Simulation summary

| Formula | Space group | Theory | Result |
|---|---|---|---|
| Ti₃Li | P4/mmm, tetragonal | MACE-MPA-0 (machine-learned potential) | cell volume V (4 atoms) 70.52 Å³; volume per atom 17.63 Å³ |
| TiC₂O₆ | C222, orthorhombic | SevenNet-l3i5 (machine-learned potential) | unit-cell volume 205.5 Å³; number of atoms in the cell 18 |
| Ba₂HfPbO₆ | P4/mmm, tetragonal | SevenNet-l3i5 (machine-learned potential) | volume of the unit cell (10 atoms) 156.3 Å³; volume per atom 15.63 Å³ |
| B2 HfPt | Pm-3m | CHGNet 0.3.0 (machine-learned potential) | volume of the conventional unit cell (2 atoms) 36.94 Å³ |
| AuAgO₈Br₂ | R3m, rhombohedral | MACE-MPA-0+D3(BJ) (machine-learned potential) | cell volume V (hexagonal axes) 962.0 Å³; number of atoms in the cell 36 |
| CuNbO₃ | R3̄, rhombohedral | r2SCAN | cell volume V (hexagonal axes) 341.1 Å³; number of atoms in the cell 30 |
| Rb₂Y₂S₃O | Pm, monoclinic | PBE | cell volume 206.5 Å³; number of atoms in the cell 8 |
| Sc4As2PSe | P2/m | r2SCAN | volume of the unit cell (Z = 1) 160.7 Å³; volume per atom 20.09 Å³ |
| Gd₆Al₂GeS₁₄ | P3, trigonal | r2SCAN | unit-cell volume (23 atoms) 495.7 Å³ |
| anatase-type zirconium oxide | - | SevenNet-0 (machine-learned potential) | volume of the unit cell 179.1 Å³; number of formula units Z 4; volume per atom 14.92 Å³ |
| VFe2Pd6 | Fmmm | MACE-MPA-0 (machine-learned potential) | unit cell volume (Z = 4) 520.9 Å³ |
| Y3AuO6 | C2/m | r2SCAN | unit cell volume (Z = 2) 286.8 Å³ |